Simulation summary

BiMgIn2O6 (R3) was studied in r2SCAN meta-GGA, where its magnetization M equals 0.00 Bohr magnetons per atom. Within r2SCAN meta-GGA, trigonal Rb3AgPb2F9 (P-3m1, no. 164) is found to have a magnetization M of 0.00 Bohr magnetons per atom. Cu2HgGeSe3S (Cm) was studied in r2SCAN+rVV10, where its magnetization M equals 0.00 Bohr magnetons per atom. Within DFT (PBEsol), tetragonal MoFe2InN (P4/mmm, no. 123) is found to have a magnetization M of 0.76 Bohr magnetons per atom. monoclinic VCo2Pt8 (C2/m, no. 12) was studied in r2SCAN meta-GGA, where its magnetization M equals 0.38 Bohr magnetons per atom. Within r2SCAN meta-GGA, orthorhombic SnAs4O12 (Pbcn, no. 60) is found to have a magnetization M of 0.00 Bohr magnetons per atom. Co10SiGe (C2/m) was studied in v2-sregTM, where its magnetization M equals 1.24 Bohr magnetons per atom. Within r2SCAN meta-GGA, tetragonal FeNi2Al3 (P4/mmm, no. 123) is found to have a magnetization M of 0.00 Bohr magnetons per atom. orthorhombic Sc2Mn3Fe (Cmcm, no. 63) was studied in r2SCAN meta-GGA (remark: the magnetic order is undecided), where its magnetization M equals 0.58 Bohr magnetons per atom. tetragonal ZrTiAg (P4/nmm, no. 129) was studied in r2SCAN meta-GGA, where its magnetization M equals 0.00 Bohr magnetons per atom. Within HISS, tetragonal MoAg7 (I4/mmm, no. 139) (remark: not the ground state) is found to have a magnetization M of 0.00 Bohr magnetons per atom. Within r2SCAN meta-GGA, rhombohedral Zn3ScN3 (R-3m, no. 166) is found to have a magnetization M of 0.00 Bohr magnetons per atom.